With r2SCAN meta-GGA, we obtain for hexagonal ScFe<sub>2</sub>Ge in No. 194 a volume of the unit cell (Z = 2) of 127.5 Å³ and a volume per atom of 15.94 Å³.
Calculations on triclinic NaYP₂Se₆ in P1̄ with r²SCAN+rVV10 yield a volume of the unit cell of 500.2 Å³ and a number of formula units Z of 2.
With DFT (PBE), we obtain for Zn2STe in P3m1 a volume of the unit cell of 98.35 Å³ and a number of formula units Z of 1.
With r2SCAN meta-GGA, we obtain for hexagonal AuHg in No. 194 a volume of the unit cell (Z = 2) of 91.84 Å³.
With r²SCAN+rVV10, we obtain for trigonal Hf<sub>2</sub>Te<sub>3</sub>Se in No. 164 a volume of the unit cell of 355.8 Å³ and a number of atoms in the cell of 12.
With HSE06+D3(BJ), we obtain for monoclinic C<sub>2</sub>H<sub>6</sub>Mg in No. 14 a volume of the unit cell (18 atoms) of 148.1 Å³ and a volume per atom of 8.226 Å³.
With DFT (PBEsol), we obtain for tetragonal In<sub>2</sub>Se<sub>5</sub> in No. 87 a volume of the unit cell (Z = 2) of 372.4 Å³.
With r²SCAN+U, we obtain for Fe2O(BO3) in P21/c a volume of the unit cell of 278.9 Å³ and a number of formula units Z of 4.
With r2SCAN meta-GGA, we obtain for orthorhombic Mg<sub>3</sub>Rh<sub>2</sub>Au in No. 65 a volume of the unit cell of 185.1 Å³ and a number of atoms in the cell of 12.
With DFT (PBEsol), we obtain for rhombohedral Ga in No. 166 a volume of the unit cell (hexagonal axes, 36 atoms) of 776.2 Å³.
With r2SCAN meta-GGA, we obtain for orthorhombic La<sub>2</sub>Cu<sub>4</sub>ZnHg<sub>3</sub> in No. 21 a volume of the unit cell of 405.7 Å³, a number of formula units Z of 2 and a volume per atom of 20.29 Å³.
With HSE06 hybrid DFT, we obtain for orthorhombic Ni<sub>2</sub>CuIn<sub>5</sub> in No. 44 a volume of the unit cell of 319.7 Å³, a number of atoms in the cell of 16 and a volume per atom of 19.98 Å³.
With SevenNet-l3i5+D3(BJ) (machine-learned potential), we obtain for GdOBr in P4/nmm a volume of the unit cell (Z = 2) of 121.0 Å³.
With r²SCAN+U, we obtain for monoclinic Mn<sub>8</sub>Sb<sub>15</sub>AsO<sub>33</sub> in No. 6 a volume of the unit cell (Z = 1) of 922.3 Å³.
With r2SCAN meta-GGA, we obtain for orthorhombic NbW<sub>3</sub> in No. 40 a volume of the unit cell (16 atoms) of 266.4 Å³ and a volume per atom of 16.65 Å³.
With SG4, we obtain for monoclinic Y<sub>3</sub>LuB<sub>4</sub> in No. 8 a volume of the unit cell of 278.1 Å³ and a number of formula units Z of 2.
With BEEF-vdW, we obtain for antifluorite Na2S in Fm-3m a volume of the unit cell (Z = 4) of 284.5 Å³.
Calculations on rhombohedral HfCoNiSi<sub>3</sub> in No. 160 with r²SCAN-L yield a volume of the unit cell (hexagonal axes, Z = 3) of 261.4 Å³ and a volume per atom of 14.52 Å³.
With optB88-vdW, we obtain for rhombohedral CdGa<sub>4</sub>Bi<sub>4</sub>Te in No. 160 a volume of the unit cell (hexagonal axes) of 1039 Å³, a number of atoms in the cell of 30 and a volume per atom of 34.62 Å³.
With DFT (PBEsol), we obtain for trigonal Ca<sub>2</sub>SeH<sub>2</sub> in No. 164 a volume of the unit cell of 90.02 Å³ and a number of formula units Z of 1.
Calculations on monoclinic NaCd(BF<sub>4</sub>)F<sub>2</sub> in No. 5 with r2SCAN meta-GGA yield a volume of the unit cell (18 atoms) of 232.6 Å³.
Calculations on trigonal Pt<sub>3</sub>Bi<sub>4</sub>Te<sub>2</sub> in No. 157 with r2SCAN meta-GGA yield a volume of the unit cell (Z = 1) of 243.2 Å³.
With HSE06 hybrid DFT, we obtain for tetragonal La<sub>2</sub>CoIrGe<sub>2</sub> in No. 115 (remark: doubtful) a volume of the unit cell of 132.2 Å³ and a number of atoms in the cell of 6.
With r²SCAN+rVV10, we obtain for rhombohedral BiCu<sub>3</sub>Te<sub>3</sub> in No. 148 a volume of the unit cell (hexagonal axes) of 1031 Å³ and a number of atoms in the cell of 42.
With r2SCAN meta-GGA, we obtain for C15 ZrMo2 in Fd-3m a volume of the unit cell of 439.0 Å³ and a number of atoms in the cell of 24.
With DFT (PBEsol), we obtain for monoclinic K<sub>2</sub>LiAgThO<sub>4</sub> in No. 8 a volume of the unit cell (18 atoms) of 296.6 Å³ and a volume per atom of 16.48 Å³.
With r2SCAN meta-GGA, we obtain for orthorhombic Sr<sub>3</sub>ScInSb<sub>4</sub> in No. 58 a volume of the unit cell of 1206 Å³ and a number of formula units Z of 4.
With PET-OMat-S (machine-learned potential), we obtain for CrMn2AlN in P4/mmm a volume of the unit cell of 109.7 Å³ and a number of formula units Z of 2.
Calculations on tetragonal MgNi<sub>2</sub>B<sub>2</sub> in No. 139 with TM yield a volume of the unit cell of 96.87 Å³, a number of atoms in the cell of 10 and a volume per atom of 9.687 Å³.
Calculations on orthorhombic Ga<sub>3</sub>AlP<sub>3</sub>Sb in No. 25 with PET-OMat-S (machine-learned potential) yield a volume of the unit cell (8 atoms) of 182.8 Å³ and a volume per atom of 22.85 Å³.
Calculations on tetragonal HfNb<sub>2</sub>Mo in No. 123 with r2SCAN meta-GGA yield a volume of the unit cell (Z = 1) of 73.28 Å³.
Calculations on cubic perovskite CdTiO3 in Pm-3m with DFT-LDA yield a volume of the unit cell of 55.11 Å³, a number of formula units Z of 1 and a volume per atom of 11.02 Å³.